{"compound": "Hf2InPd2Sb", "space_group": "#122", "method": "r2SCAN meta-GGA", "elastic constant (C11) [GPa]": 198, "elastic constant (C12) [GPa]": 99.5, "elastic constant (C13) [GPa]": 99.5, "elastic constant (C33) [GPa]": 193, "elastic constant (C44) [GPa]": 69.7, "elastic constant (C66) [GPa]": 69.3}
{"compound": "Cr2FeIr8", "space_group": "C2/m", "method": "r2SCAN meta-GGA", "states at Fermi level with spin-orbit coupling [per eV per atom]": 0.76, "cohesive energy with spin-orbit coupling [eV/atom]": 5.86}
{"compound": "CrN (10-10)", "space_group": "#194", "system": "terminated by N over 2 Cr", "method": "r2SCAN meta-GGA", "tensile surface stress averaged over directions [N/m]": 0.9}
{"compound": "AgZn2GaSe4", "space_group": "I-42m", "method": "PET-OMat-S (machine-learned potential)", "volume [Å³ per atom]": 24.7}
{"compound": "Ag2Au3Zn", "space_group": "#123", "method": "optB86b-vdW", "formation energy [eV per atom]": -0.12}
{"compound": "Hg3MgSe4", "space_group": "#215", "system": "H interstitial (H_i)", "method": "r²SCAN+rVV10 with HSE06 band edges", "transition level above valence band (+1/0) [eV]": 0.76, "transition level below conduction band (+1/0) [eV]": 0.00}
{"compound": "BaO5RhSr2", "space_group": "#71", "method": "r2SCAN meta-GGA", "shear modulus [GPa]": 61.0, "Young's modulus [GPa]": 156, "Poisson ratio": 0.28, "density [g/cm³]": 6.06, "hydrostatic bulk modulus [GPa]": 118, "universal anisotropy index": 0.76}
{"compound": "GePt4Sc2Si", "space_group": "#38", "method": "r2SCAN meta-GGA", "remark": "metallic, and in good metals electrons carry most of the heat", "bulk over shear modulus": 2.59, "longitudinal sound speed [km/s]": 4.70, "transverse sound speed [km/s]": 2.37, "mean sound speed [km/s]": 2.66, "Debye temperature [K]": 313, "minimum lattice thermal conductivity [W/(m K)]": 0.82}
{"compound": "wurtzite GaN", "space_group": "P63mc", "system": "Al on Ga's site next to C on N's site", "method": "HSE06 hybrid DFT", "transition level above valence band (+3/0) [eV]": 0.15, "transition level below conduction band (+3/0) [eV]": 3.05, "transition level above valence band (0/-1) [eV]": 0.83, "transition level below conduction band (0/-1) [eV]": 2.37}
{"compound": "B2F10HPr", "space_group": "#11", "method": "r2SCAN meta-GGA", "elastic constant (C44) [GPa]": 28.3, "elastic constant (C55) [GPa]": 34.5, "elastic constant (C66) [GPa]": 18.4, "elastic constant (C15) [GPa]": -2.4, "elastic constant (C25) [GPa]": 6.3, "elastic constant (C35) [GPa]": -1.5}
{"compound": "IrPTe", "space_group": "#198", "method": "DFT-LDA", "lowest optical phonon at the zone centre (negative if imaginary) [cm⁻¹]": 109.5}
{"compound": "V4Ru5Ge", "space_group": "P4/mmm", "method": "r2SCAN meta-GGA", "states at the Fermi level per eV per atom of its element (V 3d)": 1.44, "states at the Fermi level per eV per atom of its element (Ru 4d)": 0.50, "states at the Fermi level per eV per atom of its element (Ge 4s)": 0.083, "states at the Fermi level per eV per atom of its element (Ge 4p)": 0.078}